Simulation summary

Compound	Space group	Theory	Result
hexagonal PaHCl2	P6_3/mmc, no. 194	r2SCAN+rVV10	interband imaginary permittivity ε″ at 3 eV 0.62; interband imaginary permittivity ε″ at 5 eV 0.33
hexagonal BiSc2Sb	P6_3/mmc, no. 194	r2SCAN+rVV10	interband imaginary permittivity ε″ at 3 eV 14; interband imaginary permittivity ε″ at 5 eV 8.1
hexagonal LiC6	P6/mmm, no. 191	r2SCAN	interband imaginary permittivity ε″ at 3 eV 0.74; interband imaginary permittivity ε″ at 5 eV 2.2
tetragonal Ga4Au3NiLa2	P-4m2, no. 115	r2SCAN	interband imaginary permittivity ε″ at 3 eV 9.4; interband imaginary permittivity ε″ at 5 eV 7.5
CuNi3Se6	R3	r2SCAN	interband imaginary permittivity ε″ at 3 eV 8.5; interband imaginary permittivity ε″ at 5 eV 3.7
Zr4N5	I4/m	r2SCAN	interband imaginary permittivity ε″ at 3 eV 7.1; interband imaginary permittivity ε″ at 5 eV 6.5
trigonal In2Mg2LaCa	P-3m1, no. 164	r2SCAN	interband imaginary permittivity ε″ at 3 eV 9.8; interband imaginary permittivity ε″ at 5 eV 4.7
Ba2Au3In4Sn	P-4m2	r2SCAN	interband imaginary permittivity ε″ at 0.5 eV 79; interband imaginary permittivity ε″ at 0.75 eV 47; interband imaginary permittivity ε″ at 1 eV 32; interband imaginary permittivity ε″ at 1.25 eV 23; interband imaginary permittivity ε″ at 1.5 eV 26; interband imaginary permittivity ε″ at 2 eV 15
tetragonal Ir2CsSb2	I4/mmm, no. 139	r2SCAN+rVV10	interband imaginary permittivity ε″ at 0.5 eV 1.7; interband imaginary permittivity ε″ at 0.75 eV 1.8; interband imaginary permittivity ε″ at 1 eV 4.4; interband imaginary permittivity ε″ at 1.25 eV 6.4; interband imaginary permittivity ε″ at 1.5 eV 7.7; interband imaginary permittivity ε″ at 2 eV 13
cubic BiAu2Pd	F-43m, no. 216	r2SCAN	interband imaginary permittivity ε″ at 0.5 eV 16; interband imaginary permittivity ε″ at 0.75 eV 32; interband imaginary permittivity ε″ at 1 eV 34; interband imaginary permittivity ε″ at 1.25 eV 32; interband imaginary permittivity ε″ at 1.5 eV 25; interband imaginary permittivity ε″ at 2 eV 34
tetragonal Ni12NbSi3	P4/mmm, no. 123	r2SCAN	interband imaginary permittivity ε″ at 3 eV 15; interband imaginary permittivity ε″ at 5 eV 8.0
tetragonal Pt3IrSc2Si4	P-4m2, no. 115	r2SCAN	interband imaginary permittivity ε″ at 0.5 eV 27; interband imaginary permittivity ε″ at 0.75 eV 13; interband imaginary permittivity ε″ at 1 eV 12; interband imaginary permittivity ε″ at 1.25 eV 18; interband imaginary permittivity ε″ at 1.5 eV 22; interband imaginary permittivity ε″ at 2 eV 16
tetragonal AlMoV2	P4/mmm, no. 123	r2SCAN	interband imaginary permittivity ε″ at 0.5 eV 51; interband imaginary permittivity ε″ at 0.75 eV 48; interband imaginary permittivity ε″ at 1 eV 40; interband imaginary permittivity ε″ at 1.25 eV 30; interband imaginary permittivity ε″ at 1.5 eV 30; interband imaginary permittivity ε″ at 2 eV 29
PdPt4Au2	Cmmm	r2SCAN	interband imaginary permittivity ε″ at 3 eV 11; interband imaginary permittivity ε″ at 5 eV 4.8
orthorhombic SnZnMgSc	Pmmm, no. 47	r2SCAN	interband imaginary permittivity ε″ at 3 eV 14; interband imaginary permittivity ε″ at 5 eV 9.3
TiAg2Zn4	Cmmm	r2SCAN	interband imaginary permittivity ε″ at 0.5 eV 58; interband imaginary permittivity ε″ at 0.75 eV 49; interband imaginary permittivity ε″ at 1 eV 33; interband imaginary permittivity ε″ at 1.25 eV 34; interband imaginary permittivity ε″ at 1.5 eV 27; interband imaginary permittivity ε″ at 2 eV 33
tetragonal ScEuAs	I4/mmm, no. 139	r2SCAN	interband imaginary permittivity ε″ at 3 eV 11; interband imaginary permittivity ε″ at 5 eV 9.0
tetragonal Pd2BaGeSe4	I-42m, no. 121	r2SCAN+rVV10	interband imaginary permittivity ε″ at 3 eV 5.3; interband imaginary permittivity ε″ at 5 eV 6.5
tetragonal InZnMg2Sr	I4mm, no. 107	r2SCAN	interband imaginary permittivity ε″ at 0.5 eV 37; interband imaginary permittivity ε″ at 0.75 eV 19; interband imaginary permittivity ε″ at 1 eV 14; interband imaginary permittivity ε″ at 1.25 eV 13; interband imaginary permittivity ε″ at 1.5 eV 13; interband imaginary permittivity ε″ at 2 eV 13
Sb2Po2Se	R-3m	r2SCAN+rVV10	interband imaginary permittivity ε″ at 0.5 eV 8.8; interband imaginary permittivity ε″ at 0.75 eV 16; interband imaginary permittivity ε″ at 1 eV 30; interband imaginary permittivity ε″ at 1.25 eV 50; interband imaginary permittivity ε″ at 1.5 eV 51; interband imaginary permittivity ε″ at 2 eV 60
monoclinic La6Ge3TeSe2	C2/m, no. 12	r2SCAN+rVV10	interband imaginary permittivity ε″ at 3 eV 8.8; interband imaginary permittivity ε″ at 5 eV 8.6
orthorhombic ZnNi2Ba	Pmma, no. 51	r2SCAN	interband imaginary permittivity ε″ at 3 eV 10; interband imaginary permittivity ε″ at 5 eV 4.8
monoclinic Sn5Ga2Ca5	C2/m, no. 12	r2SCAN	interband imaginary permittivity ε″ at 0.5 eV 53; interband imaginary permittivity ε″ at 0.75 eV 35; interband imaginary permittivity ε″ at 1 eV 25; interband imaginary permittivity ε″ at 1.25 eV 22; interband imaginary permittivity ε″ at 1.5 eV 23; interband imaginary permittivity ε″ at 2 eV 19
monoclinic GaCa2GeAs	P2_1/m, no. 11	r2SCAN+rVV10	interband imaginary permittivity ε″ at 0.5 eV 0.01; interband imaginary permittivity ε″ at 0.75 eV 0.08; interband imaginary permittivity ε″ at 1 eV 5.6; interband imaginary permittivity ε″ at 1.25 eV 12; interband imaginary permittivity ε″ at 1.5 eV 12; interband imaginary permittivity ε″ at 2 eV 14